Within r²SCAN, InTaO₄ (No. 18) is found to have a cell volume V of 146.4 Å³ and a number of atoms in the cell of 12.
Within r²SCAN, Ta₂VC₃ (No. 12) is found to have a conventional cell volume of 253.0 Å³ and a number of formula units Z of 4.
KZr₃C₂O₂ (No. 166) was studied in PBEsol, where its conventional cell volume (hexagonal axes, 24 atoms) equals 322.1 Å³.
Within r²SCAN, In₃Ga₅P₂As₆ (No. 160) is found to have a unit cell volume (hexagonal axes) of 1162 Å³, a number of formula units Z of 3 and a volume per atom of 24.21 Å³.
FrAuSe (Cmcm) was studied in PBEsol, where its cell volume equals 442.5 Å³, its number of atoms in the cell equals 12 and its volume per atom equals 36.87 Å³.
Within MACE-MPA-0 (machine-learned potential), PtAgCu₃ (No. 160) is found to have a cell volume V (hexagonal axes) of 211.7 Å³ and a number of formula units Z of 3.
WSi (No. 65) was studied in r²SCAN, where its unit cell volume equals 57.25 Å³ and its number of atoms in the cell equals 4.
Within PET-OMat-S (machine-learned potential), cubic Laves phase SrIr₂ is found to have a conventional cell volume of 465.8 Å³, a number of atoms in the cell of 24 and a volume per atom of 19.41 Å³.
Within revPBE+D3, Na₂CdGe₂Se₆ (No. 9) is found to have a unit-cell volume (44 atoms) of 1155 Å³.
CoBe₃Zn₂ (No. 166) was studied in r²SCAN, where its unit-cell volume (hexagonal axes, 18 atoms) equals 180.5 Å³.
Within MEAM (force field), PtNi₅ (No. 123) is found to have a volume of the unit cell (6 atoms) of 70.56 Å³ and a volume per atom of 11.76 Å³.
SrCu₂GeS₄ (No. 121) was studied in MACE-MPA-0 (machine-learned potential) (remark: doubtful: it relaxed to a cell whose proportions differ from the given one's by over 8%), where its cell volume equals 341.9 Å³ and its number of atoms in the cell equals 16.
Within rVV10, C14H12F4Br2N2 (P21/c) (remark: doubtful: two programs disagree under rVV10) is found to have a volume of the conventional unit cell of 739.1 Å³, a number of atoms in the cell of 68 and a volume per atom of 10.87 Å³.
Within r²SCAN, Sm₄Fe₃B₆ (No. 12) is found to have a cell volume V of 373.9 Å³, a number of formula units Z of 2 and a volume per atom of 14.38 Å³.
TaWIr₂ (No. 123) was studied in MACE-MPA-0 (machine-learned potential), where its unit cell volume (Z = 1) equals 62.14 Å³ and its volume per atom equals 15.54 Å³.
Within HSE06, La2AgCu (Amm2) is found to have a cell volume (8 atoms) of 220.7 Å³ and a volume per atom of 27.59 Å³.
NaFeTiF₆ (No. 150) was studied in PBE+U, where its volume of the unit cell (Z = 3) equals 349.4 Å³ and its volume per atom equals 12.94 Å³.
InSn₂Te (No. 164) was studied in r²SCAN+rVV10, where its unit cell volume (Z = 2) equals 285.4 Å³ and its volume per atom equals 35.68 Å³.
m-HfO₂ was studied in r²SCAN+D3(BJ), where its unit cell volume equals 137.3 Å³, its number of formula units Z equals 4 and its volume per atom equals 11.44 Å³.
CoPd₂CuO (No. 123) was studied in SevenNet-0 (machine-learned potential), where its unit cell volume equals 61.13 Å³ and its number of formula units Z equals 1.
Within GFN1-xTB (tight binding), MgTi2O4 (Fd-3m) is found to have a volume of the unit cell of 517.4 Å³ and a number of formula units Z of 8.
Within vdW-DF-cx, CsSi₃BP₄ (No. 11) is found to have a volume of the conventional unit cell of 414.9 Å³ and a number of atoms in the cell of 18.
delta-WN (No. 187) was studied in PET-OMAD-S (machine-learned potential), where its unit cell volume (2 atoms) equals 20.21 Å³.
C14H4Te12 (P-1) was studied in rVV10, where its volume of the conventional unit cell (30 atoms) equals 628.1 Å³ and its volume per atom equals 20.94 Å³.
wurtzite AlN was studied in PBE+D3(BJ), where its volume of the conventional unit cell equals 41.68 Å³, its number of formula units Z equals 2 and its volume per atom equals 10.42 Å³.
Within PBEsol, Ga₂AlP₂As (No. 69) is found to have a cell volume of 408.8 Å³ and a number of formula units Z of 4.
Ba₂TiS₄ (No. 62) was studied in r²SCAN, where its unit cell volume (28 atoms) equals 782.3 Å³ and its volume per atom equals 27.94 Å³.
Within HSE06, Sn₃CSi₂ (No. 44) is found to have a unit-cell volume (12 atoms) of 294.1 Å³.
Within r²SCAN+rVV10, Bi₄Se₃S₃ (No. 26) is found to have a cell volume V (20 atoms) of 531.8 Å³.
Within SevenNet-0 (machine-learned potential), orthorhombic VPO₄ (No. 63) (remark: not the ground state) is found to have a cell volume of 271.3 Å³ and a number of atoms in the cell of 24.
HfSTe (No. 156) was studied in PBE+D3(BJ), where its unit cell volume (3 atoms) equals 75.38 Å³.
Within r²SCAN+U, Pt₂TiO₆ (No. 136) is found to have a unit cell volume of 193.7 Å³ and a number of formula units Z of 2.